Calculated properties

formula	functional	electron barrier from the first layer into the second [eV]	hole barrier from the first layer into the second [eV]	theoretical first layer's gap [eV]	theoretical second layer's gap [eV]
Al0.9375Ga0.0625As0.8125P0.1875–In0.25Ga0.75As0.5P0.5 heterointerface, (001) orientation, at the in-plane lattice constant of GaAs	HSE06 + spin-orbit coupling	-0.010	-0.390	1.956	1.556